r²SCAN run on FePt9Al2 [P4/mmm] finished: bulk modulus = 249 GPa
GGA-PBEsol run on SrAgCu intermetallic [P-6m2] finished: bulk modulus = 48 GPa
r2SCAN+rVV10 run on cesium silver chloride Cs₂AgCl₇ [I4/mmm] finished: bulk modulus = 19 GPa
vdW-DF2 run on CaZn₂ intermetallic [Imma] finished: bulk modulus = 35 GPa
r²SCAN run on NbZn2Al [P4/mmm] finished: bulk modulus = 137 GPa
MACE-MPA-0 (machine-learned potential) run on sodium strontium arsenide NaSrAs [F-43m] finished: bulk modulus = 31 GPa
EAM (force field) run on WMoAl₁₀ intermetallic [P312] finished: bulk modulus = 69 GPa
r²SCAN run on magnesium cadmium oxide MgCdO₂ [I4₁/amd] finished: bulk modulus = 155 GPa
r2SCAN+rVV10 run on C₇H₁₂O₁₀SZn [Cc] finished: bulk modulus = 30 GPa
r²SCAN run on lanthanum scandium iridium germanide La₂ScIr₄Ge₃ [P-4m2] finished: bulk modulus = 149 GPa
GGA-PBEsol run on TiTa₂W intermetallic [P4/mmm] finished: bulk modulus = 194 GPa
MACE-MPA-0 (machine-learned potential) run on AuAgPd₂In intermetallic [R3m] finished: bulk modulus = 101 GPa
r²SCAN run on Co7Al12 [P-1] finished: bulk modulus = 152 GPa
r²SCAN run on Nb₃Fe₇CoAl intermetallic [P3m1] finished: bulk modulus = 174 GPa
r2SCAN+rVV10 run on CHKN2 [P212121] finished: bulk modulus = 28 GPa
r²SCAN run on ScHf₂CN₂ [P4/nmm] finished: bulk modulus = 248 GPa
r²SCAN run on SrY₂Ag intermetallic [P4mm] finished: bulk modulus = 35 GPa
r²SCAN run on FePt₅ intermetallic [P4/mmm] finished: bulk modulus = 249 GPa
r2SCAN+rVV10 run on C₇H₄N₃OTl [P-1] finished: bulk modulus = 16 GPa
r2SCAN+U run on NiPt2O6 [P-31m] finished: bulk modulus = 167 GPa
r²SCAN run on Ni₂PdAl₃ intermetallic [P4/mmm] finished: bulk modulus = 175 GPa
r²SCAN run on CaAu₈Zn₂ intermetallic [C2/m] finished: bulk modulus = 109 GPa
r²SCAN run on ZrMnRh₄Zn₂ intermetallic [P4/mmm] finished: bulk modulus = 187 GPa
r²SCAN run on ferroelectric orthorhombic hafnium oxide finished: bulk modulus = 222 GPa [measured: HfO2 (PbCl2 type, Pnma): bulk modulus 340 GPa]
MACE-MPA-0 (machine-learned potential) run on magnesium scandium selenide MgSc₂Se [R-3m] finished: bulk modulus = 52 GPa
r²SCAN run on zirconium molybdenum silicide Zr₂MoSi₂ [C2/m] finished: bulk modulus = 158 GPa
r²SCAN run on praseodymium cobalt boride Pr₅Co₂B₆ [R-3m] finished: bulk modulus = 88 GPa
rVV10 run on indium lead telluride InPbTe [R-3m] finished: bulk modulus = 24 GPa
MACE-MPA-0 (machine-learned potential) run on titanium molybdenum nitride Ti₄MoN₅ [I4/mmm] finished: bulk modulus = 275 GPa
r²SCAN run on SrScPt₂Ga₂ intermetallic [P-3m1] finished: bulk modulus = 87 GPa
MACE-MPA-0 (machine-learned potential) run on nickel palladium platinum antimonide NiPd₂Pt₃Sb₆ [R-3] finished: bulk modulus = 111 GPa
r²SCAN run on SrRhZn [P4/nmm] finished: bulk modulus = 38 GPa